We ran r²SCAN+rVV10 with HSE06 band edges on Nb incorporated on the W sublattice in ordered WSe₀.₅S₁.₅ (space group Pm) (1a site at (0, 0, 0)) and found that its (0/−) defect level above the top of the valence band is 0.10 eV and its (0/−) defect level below the bottom of the conduction band is 1.44 eV.

We ran r²SCAN on GaAu₄Mg₂Ca (space group R3̄m) and found that its real dielectric function ε1(633 nm) is -11 and its Im(ε) at 633 nm is 22.

We ran r²SCAN on InScS₂ (space group R3m) and found that its powder d_eff is 30.7 pm/V, its maximum SHG coefficient d for parallel pump and harmonic polarizations is 64.8 pm/V and its Miller coefficient is 0.042 pm/V.

We ran HSE on Li3Ce2US6 (space group C2/m) and found that its calculated minimum direct band gap is 0.96 eV.

When CeLaSe₂S (space group Cmcm) is calculated with HSE, the calculated energy gap is 1.39 eV.

We ran HSE on Nd2GeB2O8 (space group Pbcn) (remark: 4f levels left out) and found that its calculated energy gap is 6.56 eV.

We ran r²SCAN on RuMn₃Hf₂ (space group P6₃/mmc) and found that its net spin moment is 0.00 μB/atom.

We ran r²SCAN+rVV10 on Hf₃Te₄ (space group P6₃/m) and found that its CIELAB lightness is 64, its CIELAB a* is -6, its CIELAB b* is 4 and its CIELAB chroma C* is 7.

We ran r²SCAN on La₃Ge₂Si₂ (space group Immm) and found that its area-averaged γ of the equilibrium crystal shape (ECS) is 0.77 J/m2, its fraction of the Wulff shape covered by the predominant {hkl} family is 49 %, its flatness of the crystal's equilibrium form is 1.028, its elongation of the Wulff shape is 1.25, its particle sphericity from the Wulff construction is 0.90 and its formation energy of a 5-nanometer particle is -0.672 eV per atom.

We ran r²SCAN+rVV10 on pyrite-type platinum diphosphide (space group Pa3̄) and found that its net spin moment is 0.00 μB/atom.

When the (100) alpha-manganous sulfide surface is calculated with r²SCAN, the surface ionization potential (IP) is 4.94 eV.

We ran r²SCAN on AuAg₅Mg₄ (space group C2/m) and found that its maximum ρλ over the transport axes is 11.5 ×10⁻¹⁶ Ω m².